DFT results

Q: What does r²SCAN with HSE06 band edges give for a missing O atom in ScIn(BO₃)₂ (R3̄)?
A: The PL FWHM (300 K, hole capture, initial charge +1) is 0.95 eV.

Q: What does r²SCAN with HSE06 band edges give for Be-site Ga in SrBe₃O₄ (P6̄2c) (site 4f at 1/3 2/3 0.57)?
A: The PL FWHM (300 K, hole capture, initial charge -1) is 0.87 eV.

Task: estimate the r²SCAN with HSE06 band edges result for In-site Sn in ordered CuIn₀.₅Al₀.₅S₂ (I4̄2m).
Answer: PL FWHM (300 K, hole capture, initial charge 0) 0.36 eV

Q: What does HSE give for Se-site N in 3R-InSe (site 3a at 0 0 0.28)?
A: The FWHM at 300 K of the luminescence from electron capture by a centre of charge 0 is 0.24 eV.

Q: What does r²SCAN with HSE06 band edges give for a missing Cd atom in ordered Cd₀.₂₅Zn₀.₇₅S (P4̄3m) (remark: further charges may be stable)?
A: The FWHM at 300 K of the luminescence from electron capture by a centre of charge -1 is 0.38 eV.

Q: What does HSE give for O-site F in cation-ordered rock-salt Li₃NbO₄ (site 24g at 0.12 0.12 0.64)?
A: The PL FWHM (300 K, hole capture, initial charge 0) is 0.77 eV.

Task: estimate the r²SCAN+rVV10 with HSE06 band edges result for interstitial H in 2H-GaS.
Answer: FWHM at 300 K of the luminescence from electron capture by a centre of charge 0 0.34 eV

Task: estimate the r²SCAN with HSE06 band edges result for a missing O atom in K₂Ca₆Si₄O₁₅ (P2/c) (site 4g at 0.29 0.49 0.99) (remark: further charges may be stable).
Answer: PL FWHM (300 K, hole capture, initial charge 0) 0.77 eV

Task: estimate the r²SCAN+rVV10 with HSE06 band edges result for F on S's site in InS (R3m) (site 3a at 0 0 0.29) (remark: further charges may be stable).
Answer: PL FWHM (300 K, hole capture, initial charge -1) 0.35 eV

Q: What does r²SCAN with HSE06 band edges give for O vacancy in La4Bi2O9 (P1) (site 1a at 0.17 0.6 0.58)?
A: The PL FWHM (300 K, hole capture, initial charge +1) is 0.51 eV.

Task: estimate the r²SCAN with HSE06 band edges result for O-site Cl in ScVO₄ (Cmcm) (site 8f at 0 0.24 0.04) (remark: further charges may be stable).
Answer: PL FWHM (300 K, hole capture, initial charge 0) 0.71 eV

Q: What does r²SCAN with HSE06 band edges give for O-site Cl in strontium vanadate fluorapatite (Sr₅V₃O₁₂F) (site 12i at 0.09 0.34 0.57) (remark: further charges may be stable)?
A: The PL FWHM (300 K, hole capture, initial charge 0) is 0.71 eV.